monoclinic Cu₂NiO₂ [C2/c, No. 15] | r2SCAN+U and PBEsol+U | band center of the strongest IR absorption 628 cm⁻¹ | integrated intensity of the strongest infrared absorption band 601 km/mol | total IR intensity 1631 km/mol | highest polar longitudinal optical phonon frequency 676 cm⁻¹
Ni3MoTe4 [P-43m] | r2SCAN meta-GGA | unscreened intraband plasma energy 1.88 eV | lowest plasmon energy ħω_pl 18.14 eV | solar absorptance at zero transmittance 56 % | VLT (10 nm film) 30 % | average interband contribution to Im(ε) in the 800–2500 nm range 11
orthorhombic Mg₅MnRh₆ [Cmmm, No. 65] | r2SCAN meta-GGA | elastic tensor component C11 241 GPa | elastic tensor component C12 66.5 GPa | elastic tensor component C13 97.5 GPa | elastic tensor component C22 241 GPa | elastic tensor component C23 97.9 GPa | elastic tensor component C33 208 GPa
Ti3NbIr2 [Cmmm] | r2SCAN meta-GGA | N(EF) with SOC 0.46 per eV per atom | cohesive energy with SOC 6.25 eV/atom